Task: estimate the r2SCAN+rVV10 with HSE06 band edges result for rhombohedral Al2O3 (01-12) with a hexagonal GaN (10-10) overlayer.
Answer: valence offset (film less substrate) 2.00 eV and conduction offset (film less substrate) -2.99 eV
When the interface of GaN with Al2O3 is measured, the valence band offset is 1.2 eV (GaN's edge is the higher, ALD film, XPS) and the conduction band offset is 2.1 eV (in size, film, plasma-enhanced ALD Al2O3, XPS and UPS).

Task: estimate the HSE12s result for monoclinic arsenic(III) telluride [C2/m].
Answer: computed band gap 0.47 eV
In experiments on As2Te3 (monoclinic, C2/m), the band gap is 1.0 eV (0 K).

Q: What does r2SCAN meta-GGA give for cubic HfIrCuIn [F-43m]?
A: The plasma frequency is 4.68 eV, the rms Fermi velocity is 5.08 ×10⁵ m/s and the resistivity times mean free path is 11.7 ×10⁻¹⁶ Ω m².

Q: What does r2SCAN+rVV10 give for monoclinic Cu2MnSnTe3S [Cm] (temperature: 300 K)?
A: The lattice thermal conductivity within one 100 nm grain (a) is 2.9 W/(m K), the lattice thermal conductivity within one 100 nm grain (b) is 2.5 W/(m K) and the lattice thermal conductivity within one 100 nm grain (c) is 2.4 W/(m K).